{"formula": "Cd₄TeS₃", "sg": "I-42m", "xc": "DFT (r2SCAN)", "volume of the unit cell [Å³]": 440.5, "number of formula units Z": 2, "volume per atom [Å³]": 27.53}
{"formula": "Ta₄AlSi", "sg": "I422", "xc": "DFT (PBEsol)", "volume of the unit cell (12 atoms) [Å³]": 195.5}
{"formula": "Al4N3P", "sg": "P3m1", "xc": "DFT (PBEsol)", "volume of the unit cell (8 atoms) [Å³]": 99.82}
{"formula": "CaPbSe₂", "sg": "P4/mmm", "xc": "r2SCAN+rVV10", "volume of the unit cell (4 atoms) [Å³]": 110.4}
{"formula": "Tl₂SeBr₂Cl₄", "sg": "I4/mmm", "xc": "r2SCAN+rVV10", "volume of the unit cell [Å³]": 493.6, "number of atoms in the cell": 18}
{"formula": "V₂WO₇", "sg": "P2₁/c", "xc": "r2SCAN+U+rVV10", "volume of the unit cell [Å³]": 422.8, "number of formula units Z": 4}
{"formula": "K₂PtC₆N₆", "sg": "P-31m", "xc": "DFT (r2SCAN)", "volume of the unit cell [Å³]": 318.9, "number of formula units Z": 1}
{"formula": "SnI₂Br₂", "sg": "C2/c", "xc": "r2SCAN+rVV10", "volume of the unit cell [Å³]": 805.8, "number of atoms in the cell": 20, "volume per atom [Å³]": 40.29}
{"formula": "RbI", "sg": "R3m", "xc": "hybrid DFT (HSE06)", "volume of the unit cell (hexagonal axes) [Å³]": 620.4, "number of formula units Z": 6}
{"formula": "HfZr₃C₂N₂", "sg": "Cm", "xc": "DFT-LDA", "volume of the unit cell [Å³]": 190.9, "number of atoms in the cell": 16}
{"formula": "HfPd3", "sg": "Pm-3m", "xc": "LAK", "volume of the unit cell (Z = 1) [Å³]": 66.79}
{"formula": "KLiAgI₃", "sg": "Pmm2", "xc": "DFT (PBE)", "volume of the unit cell (Z = 1) [Å³]": 223.2}
{"formula": "Ag₂ZnSnSe₃S", "sg": "Cm", "xc": "BEEF-vdW", "volume of the unit cell [Å³]": 431.7, "number of atoms in the cell": 16, "volume per atom [Å³]": 26.98}
{"formula": "Mg₃₈GeO₄₀", "sg": "Pm", "xc": "hybrid DFT (HSE06)", "volume of the unit cell (79 atoms) [Å³]": 739.4}
{"formula": "NaTl₂ScBr₆", "sg": "Fm-3m", "xc": "r2SCAN+rVV10", "volume of the unit cell (40 atoms) [Å³]": 1247, "volume per atom [Å³]": 31.17}
{"formula": "LiMnPd₃O₅", "sg": "F222", "xc": "r2SCAN+U", "volume of the unit cell (160 atoms) [Å³]": 1883, "volume per atom [Å³]": 11.77}
{"formula": "Ba₂LaNbO₆", "sg": "C2/m", "xc": "DFT (PBEsol)", "volume of the unit cell (20 atoms) [Å³]": 316.3}
{"formula": "LiAgSe", "sg": "P2₁", "xc": "DFT (PBEsol)", "volume of the unit cell [Å³]": 217.9, "number of atoms in the cell": 12}
{"formula": "InAuPdSn", "sg": "P3m1", "xc": "DFT (PBEsol)", "volume of the unit cell (Z = 1) [Å³]": 83.20}
{"formula": "ScAl2", "sg": "P6/mmm", "xc": "revTPSS", "volume of the unit cell [Å³]": 54.22, "number of formula units Z": 1}
{"formula": "TlYP₂Se₆", "sg": "P2₁", "xc": "DFT (r2SCAN)", "volume of the unit cell (20 atoms) [Å³]": 538.2}
{"formula": "Zr₄S₇Se", "sg": "R3m", "xc": "DFT (r2SCAN)", "volume of the unit cell (hexagonal axes) [Å³]": 871.6, "number of atoms in the cell": 36, "volume per atom [Å³]": 24.21}
{"formula": "ZnFe₃S₄", "sg": "P-43m", "xc": "DFT (PBEsol)", "remark": "not the ground state; doubtful", "volume of the unit cell [Å³]": 118.5, "number of atoms in the cell": 8, "volume per atom [Å³]": 14.81}
{"formula": "ThRhC₂", "sg": "Amm2", "xc": "DFT (r2SCAN)", "volume of the unit cell [Å³]": 116.3, "number of atoms in the cell": 8, "volume per atom [Å³]": 14.54}
{"formula": "Ag2CoSnO4", "sg": "Pc", "xc": "PBE+U", "volume of the unit cell [Å³]": 249.9, "number of formula units Z": 2}
{"formula": "TaW₃Mo₂", "sg": "Cm", "xc": "DFT (r2SCAN)", "volume of the unit cell [Å³]": 194.0, "number of atoms in the cell": 12, "volume per atom [Å³]": 16.16}
{"formula": "SnSeTe", "sg": "P3m1", "xc": "PBE+D3(BJ)", "volume of the unit cell (3 atoms) [Å³]": 82.02}
{"formula": "Al₃Ag", "sg": "Pm-3m", "xc": "DFT (PBEsol)", "volume of the unit cell [Å³]": 65.64, "number of formula units Z": 1}
{"formula": "CsAsTe", "sg": "P-42₁c", "xc": "r2SCAN+rVV10", "volume of the unit cell [Å³]": 1064, "number of atoms in the cell": 24}
{"formula": "cubic InN", "xc": "DFT (PBE)", "volume of the unit cell [Å³]": 128.9, "number of atoms in the cell": 8, "volume per atom [Å³]": 16.12}
{"formula": "MgGeNBi", "sg": "P3m1", "xc": "DFT (PBE)", "volume of the unit cell [Å³]": 89.80, "number of formula units Z": 1}
{"formula": "CaRuC", "sg": "P4/nmm", "xc": "DFT (PBEsol)", "volume of the unit cell [Å³]": 111.1, "number of atoms in the cell": 6}